First-principles data

formula, symmetry, method, remark, result
MgCo6P4, P-6m2, r2SCAN, -, net magnetic moment 1.99 μB per formula unit
AgSbSe2, P-3m1, HSEsol, -, magnetic moment per formula unit 0.00 μB
Fe3Co2Ni, "P4/mmm, #123", r2SCAN, -, magnetic moment 13.37 μB per formula unit
GaTeI, "Pnnm, #58", PBE, -, M_tot per f.u. 0.00 μ_B
Zr3C2, "P-3m1, #164", r2SCAN, -, total magnetic moment 0.00 μB per formula unit
Ca4LaAg2, "P21/m, #11", r2SCAN, -, magnetic moment 0.00 μB/formula unit
TaNb2B2, "P4/mbm, #127", r2SCAN, -, magnetic moment per formula unit 0.00 μB
NaLiAu2Ge2, "Imm2, #44", r2SCAN, -, net magnetic moment 0.00 μB/formula unit
LiCu3Se3, "R-3m, #166", r2SCAN+rVV10, -, total spin moment 0.00 μB/formula unit
NbMnGaC, "P-6m2, #187", PBEsol, another spin order may be lower, magnetic moment 0.80 μB/formula unit
cesium lead trichloride (CsPbCl3), "Cmcm, #63", r2SCAN+rVV10, -, total magnetic moment 0.00 μB per formula unit
InGa2Al3As6, "C222, #21", r2SCAN, -, total spin moment per formula unit 0.00 μB
Fr2Np3O8(TeO3)2, "P-1, #2", r2SCAN, -, net magnetic moment 0.00 μB per formula unit
Ta3Ni3BP2, "P-62m, #189", r2SCAN, the magnetic order is undecided, magnetic moment 0.49 μB per formula unit
PtHf7V8W4O48, P1, r2SCAN, -, magnetic moment 0.00 μB per formula unit
UIrSi3, I4mm, r2SCAN, -, net moment per formula unit 0.00 μB
GdAu2Mg, Fm-3m, PBEsol, other calculations of this phase find no net moment, magnetic moment 7.14 μB per formula unit
Mo2O5F2, "P1, #1", r2SCAN+U+rVV10, -, magnetic moment per formula unit 0.00 μB
ScPt3Al, "Cmmm, #65", r2SCAN, -, total spin moment 0.00 μB per formula unit
TaNiPt2, "I4/mmm, #139", r2SCAN, -, magnetic moment 0.00 μB per formula unit
PdCrO2, "C2/m, #12", AM05, -, net magnetic moment 0.00 μB/formula unit
RbYMnWO6, "P21, #4", r2SCAN+U, -, magnetic moment per formula unit 0.00 μB
Y4Co3, "P-3, #147", r2SCAN, -, total magnetic moment 0.00 μB per formula unit
Ir2GeSi, "Fm-3m, #225", PBEsol, doubtful, magnetic moment 0.32 μB/formula unit
BiAu3O2Br2, C2/m, r2SCAN+rVV10, -, net magnetic moment 0.00 μB/formula unit
Ac3Cu2RuO9, "C2/m, #12", r2SCAN, -, net moment 0.00 μB/formula unit
FeInPb, "Ima2, #46", PBEsol, another spin order may be lower, magnetic moment 2.05 μB/formula unit
Sr3CaV2O9, "P-62c, #190", PBE+U, -, total spin moment 0.00 μB per formula unit
Sr6Nb7O21, R-3, r2SCAN+rVV10, -, total spin moment 0.00 μB/formula unit
SnGeN2, "I-42d, #122", HSE06+D3, -, total magnetic moment 0.00 μB per formula unit
La6PtAs2S3, "C2/m, #12", r2SCAN+rVV10, -, net moment per formula unit 0.44 μB
ScP5, "P21/m, #11", r2SCAN, -, net moment per formula unit 0.00 μB